## I4/mmm In(101) on P-3m1 Mg3Sb2(0001)
r2SCAN+rVV10 results
remark: this method failed a lab check: work of separation
work of separation W<sub>sep</sub>: 0.826 J/m^2

## Immm Nb3B4(001) on Pm-3m CsBr(110)
r2SCAN+rVV10 results
remark: this method failed a lab check: work of separation
work of separation W<sub>sep</sub>: 0.50 J/m^2

## InGaSb<sub>2</sub>(100) (P-4m2) [zincblende (110)] grown on Zn<sub>2</sub>SnO<sub>4</sub>(100) (Imma) [spinel (110)]
r2SCAN+rVV10 results
work of separation W<sub>sep</sub>: 1.22 J/m^2
shortest nearest-neighbour distance across the interface: 2.11 angstrom
interface dipole: -0.91 eV

## CaSnO<sub>3</sub>(100) (Pnma) grown on SiC(110) (F-43m)
r2SCAN+rVV10 results
work of separation W<sub>sep</sub>: 3.60 J/m^2
shortest nearest-neighbour distance across the interface: 1.66 angstrom
interface dipole: -0.796 eV

## ZnGa<sub>2</sub>O<sub>4</sub>(111) (Fd-3m) grown on SrZnO<sub>2</sub>(001) (Pnma)
r2SCAN+rVV10 results
work of separation W<sub>sep</sub>: 2.00 J/m^2
shortest nearest-neighbour distance across the interface: 1.82 angstrom
interface dipole: -0.0402 eV

## FePd(101) (P4/mmm) grown on TiO<sub>2</sub>(101) (P4<sub>2</sub>/mnm)
r2SCAN+rVV10 results
remark: this method failed a lab check: work of separation
work of separation W<sub>sep</sub>: 1.66 J/m^2

## Ba<sub>2</sub>SnO<sub>4</sub>(001) (I4/mmm) grown on Al<sub>2</sub>O<sub>3</sub>(100) (C2/m)
r2SCAN+rVV10 results
work of separation W<sub>sep</sub>: 0.74 J/m^2
shortest nearest-neighbour distance across the interface: 1.93 angstrom
interface dipole: -2.72 eV

## R-3m Bi2Se3(0001) on P-3m1 CaMg2N2(0001)
r2SCAN+rVV10 results
work of separation W<sub>sep</sub>: 0.529 J/m^2
shortest nearest-neighbour distance across the interface: 2.82 angstrom
interface dipole: 1.05 eV

## PbSe(110) (Fm-3m) grown on GaN(110) (F-43m)
r2SCAN+rVV10 results
work of separation W<sub>sep</sub>: 1.23 J/m^2
shortest nearest-neighbour distance across the interface: 2.43 angstrom
interface dipole: -0.39 eV

## Mo<sub>5</sub>Si<sub>3</sub>(100) (I4/mcm) grown on KNdTe<sub>2</sub>(10-14) (R-3m)
r2SCAN+rVV10 results
remark: this method failed a lab check: work of separation
work of separation W<sub>sep</sub>: 1.54 J/m^2

## C49-structured TiSi<sub>2</sub>(111) with a TiN(001) overlayer
r2SCAN+rVV10 results
work of separation W<sub>sep</sub>: 1.67 J/m^2
interfacial work of adhesion (bounded above by 2γ of the metal): 1.67 J/m^2
wetting angle θ: 94 degrees
metal–substrate distance: 1.78 angstrom

## Al-terminated Ti<sub>2</sub>AlN(0001) with a Ta(110) overlayer
r2SCAN+rVV10 results
work of separation W<sub>sep</sub>: 4.07 J/m^2
interfacial work of adhesion (bounded above by 2γ of the metal): 4.07 J/m^2
wetting angle θ: 64.9 degrees
metal–substrate distance: 2.24 angstrom

## InGaP<sub>2</sub>(112) (P-4m2) [zincblende (110)] grown on La<sub>2</sub>Zr<sub>2</sub>O<sub>7</sub>(110) (Fd-3m)
r2SCAN+rVV10 results
work of separation W<sub>sep</sub>: 0.850 J/m^2
shortest nearest-neighbour distance across the interface: 1.92 angstrom
interface dipole: 1.58 eV

## CoSi<sub>2</sub>(111) with a Bi(0001) overlayer
r2SCAN+rVV10 results
work of separation W<sub>sep</sub>: 0.98 J/m^2
interfacial work of adhesion (bounded above by 2γ of the metal): 0.62 J/m^2
wetting angle θ: 0 degrees
metal–substrate distance: 2.32 angstrom

## CuBr(110) (F-43m) grown on InGaP<sub>2</sub>(112) (P-4m2) [zincblende (110)], fit 2
r2SCAN+rVV10 results
ideal work of separation: 1.08 J/m^2
smallest atom-to-atom distance between the two slabs: 2.17 angstrom
interface dipole: 0.05 eV

## Ti<sub>2</sub>AlN(0001) (P6<sub>3</sub>/mmc) grown on La<sub>4</sub>Ti<sub>3</sub>O<sub>12</sub>(01-12) (R-3)
r2SCAN+rVV10 results
remark: this method failed a lab check: work of separation
work of separation W<sub>sep</sub>: 1.74 J/m^2